compound, symmetry, method, result
Na3Sn2ClF6, R-3c, vdW-DF3-opt2, conventional cell volume (hexagonal axes) 1222 Å³; number of formula units Z 6; volume per atom 16.97 Å³
rock-salt AlP, Fm-3m, r2SCAN-L, conventional cell volume 127.6 Å³; number of atoms in the cell 8
InGa2BN4, P3m1, DFT (LDA), conventional cell volume (8 atoms) 85.72 Å³; volume per atom 10.71 Å³
BaHfIrAl, F-43m, hybrid DFT (HSE06), conventional cell volume 322.8 Å³; number of formula units Z 4; volume per atom 20.17 Å³
Mg7Al10, R-3m, DFT (r2SCAN), "conventional cell volume (hexagonal axes, Z = 3) 1028 Å³"
CaAg2Si2, I4/mmm, TM, conventional cell volume (Z = 2) 185.6 Å³; volume per atom 18.56 Å³
LuAgOSe, Pmmn, r2SCAN+D4, conventional cell volume (8 atoms) 156.1 Å³
Pt4AlGa3, Im-3m, DFT (r2SCAN), conventional cell volume 235.5 Å³; number of formula units Z 2; volume per atom 14.72 Å³
NaPd2H2, I4/mmm, DFT (r2SCAN), conventional cell volume (10 atoms) 109.4 Å³; volume per atom 10.94 Å³
ZnHfO3, R3c, hybrid DFT (HSE06), "conventional cell volume (hexagonal axes, 30 atoms) 344.8 Å³; volume per atom 11.49 Å³"
BaCu2GaGe, I-4m2, DFT-PBEsol, conventional cell volume (10 atoms) 197.4 Å³
Tl2CdPbBr6, R3, DFT (r2SCAN), conventional cell volume (hexagonal axes) 1063 Å³; number of formula units Z 3; volume per atom 35.44 Å³